Computed values

Crystal & Symmetry & Method & L* & a* (CIELAB colour) & CIE 1976 b* coordinate & C* \\
\hline
orthorhombic Ag₄Zn₈In & No. 25 & DFT (r2SCAN) & 87 & 0.00 & -1 & 1 \\